Calculated properties

Task: estimate the EAM (force field) result for Pd7Au5 in C2/m.
Answer: cell volume V 376.4 Å³ and number of formula units Z 2

Q: What does PBEsol give for Nb2CuAg3 in P-6m2?
A: The cell volume V is 95.26 Å³, the number of atoms in the cell is 6 and the volume per atom is 15.88 Å³.

Task: estimate the r²SCAN result for Ni12Pt3Zn in P4/mmm.
Answer: cell volume V (Z = 1) 186.6 Å³ and volume per atom 11.66 Å³

Q: What does r2SCAN+D3(BJ) give for antimony selenide in P-3m1?
A: The cell volume V (5 atoms) is 137.8 Å³.